First-principles data

According to r²SCAN+rVV10, Sr4Ga2Bi5 (space group P2/m) has a DOS at the Fermi level of 0.37 per eV per atom.
At the r2SCAN level, Al2In2Ba3 (space group C2/m, no. 12) shows an absorption cross section per particle volume (C_abs/V) for a small sphere immersed in water, 400 to 700 nm of 21 μm²/μm³ and an absorption cross section per particle volume (C_abs/V) for a small sphere immersed in water, 700 to 1350 nm of 6.9 μm²/μm³.
At the HSE06 level, ScBa2O3 (space group Immm, no. 71) ([001] axis strained uniaxially by +0.75%) shows a lowest optical-branch frequency at the BZ center (negative for an imaginary mode) of 80.41 cm⁻¹.
According to r²SCAN+rVV10, AlAgP2Se6 (space group P312, no. 149) has an area-normalized exfoliation energy of 16.3 meV/Å².
At the r²SCAN+rVV10 level, PbHgGa2I8 (space group C2/m) shows a computed lowest direct bandgap of 1.98 eV and a computed band gap with SOC of 1.57 eV.
At the r2SCAN level, FrS2AtO8 (space group C2/m, no. 12) shows an electron band mass of 0.92 mₑ.
At the r²SCAN+U level, CoFeRhO4 (space group P4122) shows a saturation magnetic polarisation Js of 0.31 T.
According to a learned potential, at 300 K with vibrations, on a structure that the potential relaxed and DFT didn't, AlLaTeO6 (space group P6_322, no. 182) has a mean atomic volume at T = 300 K from a machine-learned force field with lattice vibrations of 12.85 Å³/atom.